Calculated properties

| Crystal | Symmetry | Functional | Remark | Result |
|---|---|---|---|---|
| L21 Pd₂TiIn | - | vdW-DF2 | - | magnetic moment 0.00 μB per formula unit |
| Li₄Cu₂Se₃ | Imm2, no. 44 | r2SCANh | - | magnetic moment per formula unit 0.00 μB |
| Sc₂Zr₃Ge₄ | Pnma, no. 62 | r2SCAN | the magnetic order is undecided | net moment per formula unit 1.2 μB |
| L12 Pt₃Ni | - | r2SCAN+SOC | doubtful: the run may have ended in a false, metastable or unconverged electronic or spin state; other calculations of this phase find no net moment | magnetic moment 1.69 μB per formula unit |
| Ir₄Zn₃Si | I4/mmm, no. 139 | r2SCAN | - | total spin moment 0.00 μB per formula unit |
| TiTaH₃ | R3m, no. 160 | r2SCAN | - | net magnetic moment 0.00 μB/formula unit |
| Fe₄Pt₅ | I4/mmm, no. 139 | r2SCAN+rVV10 | - | magnetic moment 14.84 μB/formula unit |
| Li4BN2(N3) | P4/mmm | r2SCAN | - | magnetic moment per formula unit 0.00 μB |
| Bi₃Pd₃O₁₁ | Pn3̄, no. 201 | r2SCAN | the magnetic order is undecided | magnetic moment per formula unit 0.47 μB |
| ZnMn₂(PO₄)₂·H₂O | P2₁/c, no. 14 | r2SCAN+U | - | net magnetic moment 0.00 μB per formula unit |
| FeCo₃Ni₁₂ | Amm2, no. 38 | HSE06 | doubtful: the run may have ended in a false, metastable or unconverged electronic or spin state; another spin order may be lower | magnetic moment 18.50 μB per formula unit |
| K3MoH9 | P63/mmc | r2SCAN+rVV10 | - | total spin moment 0.00 μB/formula unit |
| Ta₃AsSe | I4mm, no. 107 | r2SCAN+rVV10 | - | net magnetic moment 0.00 μB/formula unit |
| La₂Pd₄Al₅ | Fmmm, no. 69 | r2SCAN | - | magnetic moment per formula unit 0.00 μB |
| Ba₃Ge₂B₆O₁₆ | P1̄, no. 2 | r2SCAN+rVV10 | - | magnetic moment per formula unit 0.00 μB |
| Pt₃Zr(SO₄)₄ | P1, no. 1 | r2SCAN | - | net moment per formula unit 0.00 μB |
| (CNCl)₃(CCl₄) | R3, no. 146 | r2SCAN+rVV10 | - | magnetic moment per formula unit 0.00 μB |
| LaNdIn₂O₂ | Imma, no. 74 | HSE06 | another spin order may be lower | net magnetic moment 3.13 μB/formula unit |
| Mn₄Rh₄Bi₃Sb | P4̄3m, no. 215 | PBEsol | another spin order may be lower | total magnetic moment 13.80 μB per formula unit |
| VTe2 | P-3m1 | BEEF-vdW | doubtful: it relaxed to a cell whose proportions differ from the given one's by over 8%; other calculations of this phase find no net moment | net moment per formula unit 1.21 μB |
| MgNi₂O₃(O₂) | Cmcm, no. 63 | r2SCAN+U | - | magnetic moment 0.00 μB per formula unit |
| Ca₃Ni₂H₉ | P3̄m1, no. 164 | r2SCAN | - | net magnetisation per formula unit 0.00 Bohr magnetons |
| Ag₂FeCuP₂O₈ | P4̄, no. 81 | LDA | another spin order may be lower | net magnetic moment 4.50 μB/formula unit |
| LuHfS2 | P63/mmc | PBE | - | magnetic moment 0.00 μB/formula unit |